First-principles data

Within r2SCAN, tetragonal BeCNiTh [P4/nmm, tetragonal] is found to have a unit cell volume (Z = 2) of 113.8 Å³.
Within r2SCAN+U, monoclinic Cu3Fe2O18Se6 [P21/c, monoclinic] is found to have a unit cell volume (Z = 2) of 780.7 Å³.
Within r2SCAN, orthorhombic rhodium(III) oxide hydroxide [Pmn21, orthorhombic] is found to have a unit cell volume of 131.4 Å³ and a number of atoms in the cell of 16.
Within PBEsol, hexagonal Cu7Ti [P-6m2, hexagonal] is found to have a unit cell volume of 95.84 Å³ and a number of atoms in the cell of 8.